Simulation summary

Crystal; Symmetry; Theory; ε_∞ (r2SCAN)
rubidium tribromide (RbBr3); Pnma, No. 62; r²SCAN; 3.42
RaBaHf2O6; Fm-3m, No. 225; r²SCAN; 4.37
beta-lithium nitride; -; r²SCAN; 4.86
orthorhombic dicalcium silicide; Pnma, No. 62; r²SCAN; 12.65
K2PtH4; P4_2/mnm, No. 136; r²SCAN; 2.82
elpasolite Cs2NaLaF6; -; r²SCAN; 2.24
NaZr2N3; Immm; r²SCAN; 8.79
beryllium tetrafluoroborate (Be(BF4)2); C2, No. 5; r²SCAN; 1.67
CdAl2Te4; I-42m; r²SCAN; 7.46
monoclinic calcium gallate; -; r²SCAN; 3.25
Li6GeBr8; Fm-3m, No. 225; r²SCAN; 3.74
ZnIn2SnN4; I-42m, No. 121; r²SCAN; 9.43
BaSrNI; R-3m, No. 166; r²SCAN; 5.32
Pb3Al3SbSi2O14; P321, No. 150; r²SCAN; 3.74
WMo2Se6; P-62m, No. 189; r²SCAN; 10.82
CdInAlTe4; I-4; r²SCAN; 7.66